Computed values

| Crystal | Space group | Case | Theory | Remark | Result | experimental value |
|---|---|---|---|---|---|---|
| AgF₆ScZn | P3̄1c | 300 K | r2SCAN | - | frequency below which heat is carried (50%) 43 cm-1; frequency below which heat is carried (90%) 258 cm-1 | - |
| RhRu₄Ti₅ | P4/mmm | - | r2SCAN | - | volume 14.5 Å³ per atom | - |
| CdS₄Zn₃(001) | I4̄2m | - | r2SCAN+rVV10 | - | surface energy 0.85 J/m² | - |
| AlGaRh₂ | Fm3̄m | - | r2SCAN | - | shear modulus 98.2 GPa; Young's modulus 256 GPa; Poisson ratio 0.30; density 9.41 g/cm³; hydrostatic bulk modulus 216 GPa; universal anisotropy index 0.08 | - |
| K₂LiO₄V | C2/m | 300 K | r2SCAN | - | frequency below which heat is carried in 100 nm grains (50%) 62 cm-1 | - |
| CaF₆Mn₂ | P4₂/mnm | - | r2SCAN+U | - | shear modulus 27.5 GPa; Young's modulus 74.5 GPa; Poisson ratio 0.36; density 3.47 g/cm³; hydrostatic bulk modulus 84.9 GPa; universal anisotropy index 2.9 | - |
| I4/mmm MoSi2(101) on P3121 Se(10-10) | - | - | r2SCAN+rVV10 | this method failed a lab check: work of separation | work of separation 1.73 J/m² | - |
| Rb₂C₆O₄Br₂·2H₂O | P2₁/c | conduction-band electrons | HSE06 + spin-orbit coupling | The electrons are so heavy that they may hop rather than move in bands, which the calculation assumes | Seebeck coefficient at 900 K (doping 1e+18 per cm³) -769 μV/K; Seebeck coefficient at 900 K (doping 1e+19 per cm³) -571 μV/K; Seebeck coefficient at 900 K (doping 1e+20 per cm³) -371 μV/K; Seebeck coefficient at 900 K (doping 1e+21 per cm³) -162 μV/K | - |
| IrSe₄Ta | Cm | - | HSE06 | - | theoretical band gap 0.87 eV | - |
| AsBr₄Ra₄ | C2/m | - | r2SCAN+rVV10 | - | permittivity at 633 nm (ε1) 3.0; permittivity at 633 nm (ε2) 0.61 | - |
| BaMg₂Sn₂ | P4/nmm | 119Sn Mössbauer resonance | r2SCAN | - | mean isomer shift against CaSnO3 or SnO2 2.02 mm/s | - |
| La8Sn5Sb | I-4 | - | r2SCAN | - | bulk modulus 50 GPa | - |
| Y2RuAg2 | I4/mmm | - | r2SCAN | - | permittivity at 633 nm (ε1) -3.2; permittivity at 633 nm (ε2) 16 | - |
| Al₂La₂Si | Cmcm | - | r2SCAN | - | plasma frequency 2.72 eV; rms Fermi velocity 4.26 ×10⁵ m/s; resistivity times mean free path 29.4 ×10⁻¹⁶ Ω m²; lowest plasma frequency 1.76 eV; highest plasma frequency 3.78 eV; resistivity times mean free path along best axis 15.4 ×10⁻¹⁶ Ω m² | - |
| Ge₃S₄Sn | Pm | - | r2SCAN | - | powder d 32.4 pm/V; largest d with pump and harmonic polarised alike 53.3 pm/V; Miller ratio 0.030 pm/V | - |
| Fe3Si | Fm-3m | at 300 K | r2SCAN | - | cubic forces at classical thermal displacements percent of harmonic 14; four phonon percent of heat carrying phonons scattering 4; tunnelling percent of conductivity 5 | - |
| CaIn₂O₆Ti | R3 | 300 K | r2SCAN | - | frequency below which heat is carried in 100 nm grains (50%) 77 cm-1; frequency below which heat is carried in 100 nm grains (90%) 205 cm-1 | - |
| BaNiS₃Sc | P1̄ | - | r2SCAN | - | hole mass (at 5° from [11−1]) 0.89 m_e; hole mass (at 16° from the normal to the bc plane) 2.4 m_e; hole mass (at 2° from [011]) 24 m_e | - |
| IrMo₃ | Pm3̄n | - | PET-OMAD-S (machine-learned potential) | - | longitudinal speed of sound in a polycrystal 5.589 km/s; transverse speed of sound in a polycrystal 2.739 km/s; elastic Debye temperature 370.9 K | Debye temperature 452 K (A15) |
| KCuS | Pnma | Zn on Cu's site, in the growth that favours it most | r2SCAN+rVV10 with HSE06 band edges | - | formation energy with Fermi level at valence band top (charge +1) 0.30 eV; formation energy with Fermi level at valence band top (charge 0) 2.25 eV; formation energy with Fermi level at valence band top (charge -1) 4.71 eV | - |
| Sr2FeVO6 | P4/mmm | - | r2SCAN+U | - | formation energy -2.65 eV per atom | - |
| RbLiWO4 | P63 | - | PET-OMat-S (machine-learned potential) | - | volume 19.5 Å³ per atom | - |
| MoFeSn | F-43m | - | r2SCAN | - | theoretical least direct gap 0.83 eV; theoretical band gap with spin-orbit coupling 0.08 eV | - |
| Nb₄AlC₃ (0001)/Ag₂SiS₃ (001) | - | - | r2SCAN+rVV10 | this method failed a lab check: work of separation | work of separation 2.35 J/m² | - |